{"compound": "WRu2Ga", "space_group": "P4/mmm", "system": "Al substituting for Ga, 1 in 8", "method": "r2SCAN meta-GGA", "density of states within about 0.4 eV of the Fermi level [states/eV per atom]": 0.569}
{"compound": "MnNBr3", "space_group": "C2/m", "method": "HSE06 hybrid DFT", "sizes of the largest moments within atomic spheres (Mn) [μB]": 3.92}
{"compound": "C17H11IN6", "space_group": "Cc", "method": "r²SCAN+rVV10 shifted to the HSE06 gap", "computed onset above band gap [eV]": 0.01, "onset of direct absorption at 10 per μm [eV]": 3.54, "direct absorption at 589 nm [per μm]": 0.00, "efficiency of an ideal solar cell 0.5 μm thick by direct absorption [%]": 16.6}
{"compound": "WSSe", "space_group": "Pnma", "system": "sheet, 2 monolayers", "method": "r2SCAN meta-GGA", "surface electron affinity [eV]": 3.79}
{"compound": "RbGa(SeO4)2", "space_group": "P321", "method": "r²SCAN+rVV10", "net magnetic moment [μB per atom]": 0.00}
{"compound": "lead chloride iodide (PbICl)", "space_group": "Pnma", "method": "r²SCAN+rVV10", "shear modulus [GPa]": 12.1, "Young's modulus [GPa]": 31.2, "Poisson ratio": 0.29, "density [g/cm³]": 6.79, "hydrostatic bulk modulus [GPa]": 20.5, "universal anisotropy index": 3.6}
{"compound": "NbS2H", "space_group": "R3m", "method": "DFT-LDA", "formation energy [eV per atom]": -1.09}
{"compound": "MnAl3", "space_group": "Pnma", "method": "r2SCAN meta-GGA", "volume [Å³ per atom]": 14.5}
{"compound": "BePbGeO4", "space_group": "Cm", "method": "r²SCAN shifted to the HSE06 gap + SOC", "onset of direct absorption at 1 per μm [eV]": 4.81, "computed onset above band gap [eV]": 0.04, "onset of direct absorption at 10 per μm [eV]": 4.92, "direct absorption at 589 nm [per μm]": 0.00, "efficiency of an ideal solar cell 0.5 μm thick by direct absorption [%]": 0.0}
{"compound": "Ba5Sb3F", "space_group": "I4/mcm", "method": "r²SCAN+rVV10", "vibrational free energy (50 K) [meV/atom]": 15, "vibrational free energy (100 K) [meV/atom]": 6, "vibrational free energy (200 K) [meV/atom]": -27, "vibrational free energy (298 K) [meV/atom]": -72, "vibrational free energy (600 K) [meV/atom]": -254, "vibrational free energy (1000 K) [meV/atom]": -556}
{"compound": "I-42d CuGaSe2(110) on F-43m ZnS(110)", "method": "r²SCAN+rVV10", "valence offset (film less substrate) [eV]": 1.41}
{"compound": "Ir6SrGe3Si", "space_group": "P-6m2", "method": "r2SCAN meta-GGA", "reflectance (450 nm) [%]": 46, "reflectance (550 nm) [%]": 51, "reflectance (633 nm) [%]": 52, "reflectance (650 nm) [%]": 52}
{"compound": "NZP-type sodium zirconium arsenate", "system": "300 K", "method": "r2SCAN meta-GGA", "lattice thermal conductivity [W/(m K)]": 1.6, "isotopically pure lattice thermal conductivity [W/(m K)]": 1.6, "lattice thermal conductivity in 100 nm grains [W/(m K)]": 1.4, "lattice thermal diffusivity [mm²/s]": 0.81, "isochoric heat capacity [MJ/(m³ K)]": 1.95}
{"compound": "TiCu2Te3", "space_group": "C2/m", "method": "r²SCAN + SOC", "remark": "The undoped crystal's own electrons and holes change the coefficient by 10 μV/K or more up to 10²⁰ per cm³ at 300 K, up to 10²⁰ at 600 K and up to 10²⁰ at 900 K, and the second set's often at heavier doping and lower temperature too. Those values hang on the overlap, and on giving electrons and holes the same relaxation time. r2SCAN can close a real gap", "undoped Seebeck coefficient (third, 300 K) [μV/K]": -19, "undoped Seebeck coefficient (third, 600 K) [μV/K]": 29, "undoped Seebeck coefficient (third, 900 K) [μV/K]": 46}
{"compound": "PtLa2Te", "space_group": "P63/mmc", "method": "r²SCAN+rVV10", "interband ε2 (0.5 eV)": 73, "interband ε2 (0.75 eV)": 24, "interband ε2 (1 eV)": 12, "interband ε2 (1.25 eV)": 13, "interband ε2 (1.5 eV)": 10, "interband ε2 (2 eV)": 7.3}
{"compound": "Mg16GaAl12", "space_group": "I-43m", "method": "r2SCAN meta-GGA", "interband ε2 (3 eV)": 6.6, "interband ε2 (5 eV)": 1.2}
{"compound": "(010) Sc3P surface", "space_group": "Pnma", "system": "film thickness 8.3 Å", "method": "DFT-LDA", "work function [eV]": 3.23}
{"compound": "InPt4Dy", "space_group": "F-43m", "method": "r2SCAN meta-GGA", "states at the Fermi level [per eV per atom]": 0.58}
{"compound": "TiP", "space_group": "P63/mmc", "method": "r2SCAN meta-GGA", "superconducting temperature at other mu star (0.10) [K]": 0.00, "superconducting temperature at other mu star (0.16) [K]": 0.00}
{"compound": "Al2Sr3Ge2", "space_group": "Immm", "method": "r²SCAN + SOC", "remark": "The undoped crystal's own electrons and holes change the coefficient by 10 μV/K or more up to 10²¹ per cm³ at 300 K, up to 10²¹ at 600 K and up to 10²¹ at 900 K, and the second set's often at heavier doping and lower temperature too. Those values, of which some even have their sign reversed, hang on the overlap, and on giving electrons and holes the same relaxation time. r2SCAN can close a real gap. HSE06 gives these bands no gap", "undoped Seebeck coefficient (a, 300 K) [μV/K]": -9, "undoped Seebeck coefficient (a, 600 K) [μV/K]": -17, "undoped Seebeck coefficient (a, 900 K) [μV/K]": -24, "undoped Seebeck coefficient (b, 300 K) [μV/K]": 7, "undoped Seebeck coefficient (b, 600 K) [μV/K]": 12, "undoped Seebeck coefficient (b, 900 K) [μV/K]": 14}
{"compound": "ZnCoZr3", "space_group": "C2/m", "method": "r2SCAN meta-GGA", "volume [Å³ per atom]": 19.1}
{"compound": "InNb6Ta", "space_group": "Pm-3", "method": "r2SCAN meta-GGA", "electrons per atom (filled shells, Ta 5d)": 3.8, "band centre from the Fermi level (filled shells, Ta 5d) [eV]": -1.77, "electrons per atom (filled shells, Nb 4d)": 4.2, "band centre from the Fermi level (filled shells, Nb 4d) [eV]": -1.70, "electrons per atom (filled shells, In 5s)": 1.0, "band centre from the Fermi level (filled shells, In 5s) [eV]": -6.45}
{"compound": "SnMn4Te8", "space_group": "R-3m", "method": "r²SCAN+rVV10", "formation energy [eV per atom]": -0.36}
{"compound": "Sn4Ge7Si", "space_group": "P3m1", "method": "GFN1-xTB (tight binding)", "lowest optical phonon at the zone centre (negative if imaginary) [cm⁻¹]": 17.67}
{"compound": "Al0.4375Ga0.5625N/Al0.3125Ga0.6875N heterojunction grown on GaN(0001)", "method": "HSE06 + SOC", "remark": "this method failed a lab check: barrier for holes", "hole barrier from the first layer into the second [eV]": -0.056}
{"compound": "ScSbO4", "space_group": "P21/c", "system": "600 K", "method": "r2SCAN meta-GGA", "lattice thermal conductivity within one 100 nm grain (a) [W/(m K)]": 6.6, "lattice thermal conductivity within one 100 nm grain (b) [W/(m K)]": 6.6, "lattice thermal conductivity within one 100 nm grain (c) [W/(m K)]": 7.6}
{"compound": "Ni6MnGe", "space_group": "P4/mmm", "method": "r2SCAN meta-GGA", "quadrupole coupling size (Ge) [MHz]": 3.83, "highest NQR line (Ge) [MHz]": 0.638}
{"compound": "AlNb2Ti6", "space_group": "C2/m", "method": "r2SCAN meta-GGA", "elastic constant (C44) [GPa]": 72.2, "elastic constant (C55) [GPa]": 48.4, "elastic constant (C66) [GPa]": 71.1, "elastic constant (C15) [GPa]": 8.3, "elastic constant (C25) [GPa]": -10.8, "elastic constant (C35) [GPa]": 2.4}
{"compound": "In4NiEu", "space_group": "Cmcm", "method": "r2SCAN meta-GGA", "formation energy [eV per atom]": -0.43}
{"compound": "ZrHf2N", "space_group": "Cmmm", "method": "r2SCAN meta-GGA", "highest phonon energy [meV]": 76}
{"compound": "PdRu6P4", "space_group": "P-6m2", "method": "r2SCAN meta-GGA", "electrons per atom (filled shells, Ru 4d)": 7.3, "band centre from the Fermi level (filled shells, Ru 4d) [eV]": -2.75, "electrons per atom (filled shells, Pd 4d)": 9.3, "band centre from the Fermi level (filled shells, Pd 4d) [eV]": -2.33, "electrons per atom (filled shells, P 3p)": 3.3, "band centre from the Fermi level (filled shells, P 3p) [eV]": -5.14}
{"compound": "InRhHf4", "space_group": "P4/mmm", "method": "r2SCAN meta-GGA", "mean Bader charge (Hf) [e]": 0.67, "mean Bader charge (Rh) [e]": -1.73, "mean Bader charge (In) [e]": -0.94}